DFT results

Pd-Ag-Au compound PdAgAu [#44] by r2SCAN → heat of formation -0.1 eV atom⁻¹
Y2ScN3 (yttrium scandium nitride) [#164], (10-11) surface plane, top layer a half layer of Sc, then N, from the bulk band edges by HSE06 → surface ionization potential (IP) 3.1 eV
Y-Cu-In compound YCu4In [#216] by r2SCAN → interband part of Im ε(ω) at a photon energy of 3 eV 12, interband part of Im ε(ω) at a photon energy of 5 eV 7.7
Li-Mg-Au compound Li3MgAu2 [#164], (0001) surface plane by r2SCAN → work function φ 2.7 eV